DFT-PBEsol predicts that rhombohedral BaMg(CO$_3$)$_2$ (space group R$\bar{3}$, rhombohedral) (window: 80 400) has a strongest Raman line between 80 and 400 cm⁻¹ of 118 cm⁻¹, a scattering efficiency of the strongest Raman line between 80 and 400 cm⁻¹ of 123.9 10⁻⁹ per cm and steradian, a scattering efficiency of all the Raman lines between 80 and 400 cm⁻¹, longitudinal ones aside of 154.5 10⁻⁹ per cm and steradian, a share of the strongest Raman line between 80 and 400 cm⁻¹ in the area of all above 50 cm⁻¹, longitudinal ones aside of 61 % and a highest vibration at Γ, without the longitudinal shift of 1438 cm⁻¹.